DFT results

According to r2SCAN, tetragonal FeCaSi3 in I4mm, #107 has an E above hull of 176 meV/atom, a cohesion energy of 4.39 eV atom⁻¹, an electronic DOS g(E_F) of 0.50 per eV per atom, a γ_band of 5.85 mJ/(mol K²) and a crystallographic density D_x of 3.74 g/cm3.